DFT results

[HSE] NbKOCl4 (C2): calculated monolayer energy gap = 3.70 eV
[r2SCAN+rVV10] Ba2Au (P-3m1): calculated monolayer energy gap = 0.00 eV
[r2SCAN+rVV10] C2H8CuMoN2O4 (P21/c): calculated monolayer energy gap = 1.73 eV, calculated smallest vertical gap between same-spin bands of the free-standing layer = 1.87 eV
[HSE] SnPbBrCl3 (Cmcm): calculated monolayer energy gap = 3.11 eV